Computed values

Q: What does r2SCAN meta-GGA give for rhombohedral La₂MgNbO₆ [R3̄, No. 148]?
A: The hole mass (in the ab plane) is 8.3 m_e and the hole mass (along c) is 9.4 m_e.

Task: estimate the r2SCAN meta-GGA result for monoclinic RbCr₃S₅ [C2/m, No. 12].
Answer: hole mass (along b) 4.2 m_e, hole mass (at 14° from c) 4.3 m_e and hole mass (at 14° from the normal to the bc plane) 15 m_e

Task: estimate the r2SCAN+rVV10 result for trigonal TlAgPuBr₆ [P3̄1c, No. 163].
Answer: hole mass (in the ab plane) 1.5 m_e and hole mass (along c) 1.4 m_e

Q: What does r2SCAN+rVV10 give for orthorhombic Bi₂CuSbSe₅ [Cmc2₁, No. 36]?
A: The hole mass (along a) is 0.57 m_e, the hole mass (along c) is 0.58 m_e and the hole mass (along b) is 4.6 m_e.

Task: estimate the r2SCAN meta-GGA result for monoclinic Rb₂CaV₂O₇ [P2₁/c, No. 14].
Answer: hole mass (along b) 4.3 m_e, hole mass (at 5° from a) 4.6 m_e and hole mass (at 5° from the normal to the ab plane) 15 m_e

Q: What does r2SCAN+U+rVV10 give for trigonal Cr₃TeBr₇ [P3m1, No. 156]?
A: The hole mass (in the ab plane) is 7.6 m_e and the hole mass (along c) is 1.4 m_e.

Task: estimate the r2SCAN meta-GGA result for orthorhombic Sr₇GeN₆ [Pbcn, No. 60].
Answer: hole mass (along c) 4.2 m_e, hole mass (along b) 12 m_e and hole mass (along a) 13 m_e

Q: What does r2SCAN+U+rVV10 give for rhombohedral Rb₄MnBr₆ [R3̄c, No. 167]?
A: The hole mass (in the ab plane) is 5.2 m_e and the hole mass (along c) is 4.9 m_e.

Task: estimate the r2SCAN+rVV10 result for monoclinic SnTeS₄ [P2/m, No. 10].
Answer: hole mass (at 12° from a) 0.45 m_e, hole mass (along b) 0.61 m_e and hole mass (at 12° from the normal to the ab plane) 2.0 m_e

Q: What does r2SCAN+rVV10 give for monoclinic SnGe₂Se₃ [P2₁/m, No. 11]?
A: The hole mass (along b) is 0.15 m_e, the hole mass (at 4° from the normal to the ab plane) is 0.17 m_e and the hole mass (at 4° from a) is 0.90 m_e.

Task: estimate the r2SCAN meta-GGA result for orthorhombic KLu₂F₇ [Cmmm, No. 65].
Answer: hole mass (along a) 6.3 m_e, hole mass (along c) 6.6 m_e and hole mass (along b) 7.2 m_e

Task: estimate the r2SCAN+U result for triclinic Co₂P₃O₁₀ [P1̄, No. 2].
Answer: hole mass (at 18° from [101]) 18 m_e

Q: What does r2SCAN+U give for trigonal NaCr(SO₄)₂ [P3̄, No. 147]?
A: The hole mass (in the ab plane) is 9.6 m_e and the hole mass (along c) is 9.5 m_e.

Task: estimate the r2SCAN+rVV10 result for tetragonal Tl₅IBr₄ [I4/mmm, No. 139].
Answer: hole mass (in the ab plane) 0.26 m_e

Q: What does r2SCAN+U+rVV10 give for ZnMnCl4 [P2/m]?
A: The hole mass (along b) is 1.2 m_e and the hole mass (along c) is 19 m_e.

Q: What does r2SCAN+rVV10 give for monoclinic C₁₇H₁₈Br₂N₂O [C2/c, No. 15]?
A: The hole mass (at 2° from [10−1]) is 4.8 m_e, the hole mass (at 18° from [101]) is 6.6 m_e and the hole mass (along b) is 14 m_e.